Calculated properties

r2SCAN predicts that GdFeO3-type BiRhO3 has a net magnetic moment of 0.00 μB per formula unit.
r2SCAN predicts that V5Ga5Al2 (space group #12) has a net magnetic moment of 0.00 μB per formula unit.